Simulation summary

According to hybrid DFT (HSE06), CaLaIrIn [Amm2] has a volume of the unit cell (Z = 2) of 216.8 Å³. According to hybrid DFT (HSE06), B₄P₂AsSb [P3m1] has a cell volume V (Z = 1) of 108.6 Å³. At the DFT (PBEsol) level, CaTiAs₂O₈ [C2/m] shows a cell volume of 316.0 Å³ and a number of atoms in the cell of 24. At the hybrid DFT (HSE06) level, Mg₄VO₅ [R-3m] shows a cell volume V (hexagonal axes) of 281.7 Å³ and a number of atoms in the cell of 30. According to r2SCAN+rVV10, CoC₄N₃ [R-3c] has a unit cell volume (hexagonal axes, Z = 6) of 505.9 Å³. At the DFT (PBEsol) level, Mn₄Fe₂GeSi [P-4m2] (remark: doubtful) shows a unit cell volume of 86.97 Å³ and a number of formula units Z of 1. At the MACE-MPA-0 (machine-learned potential) level, BaCuSn₃ [I4mm] shows a unit cell volume (Z = 2) of 275.0 Å³ and a volume per atom of 27.50 Å³. At the DFT (PBEsol) level, D019 Ti3In [P63/mmc] shows a unit-cell volume of 139.7 Å³ and a number of formula units Z of 2.